First-principles data

[DFT-HSE06] Au2BaO8Sr4 (#139), Sr-site vacancy: charge-state transition level (-1/-2) referenced to the VBM = 0.68 eV, charge-state transition level (-1/-2) under the CBM = 2.33 eV
[DFT-r2SCAN] Zr5Au3 (P63/mcm): spin contribution to the total magnetic moment with SOC = 1.55 μB per formula unit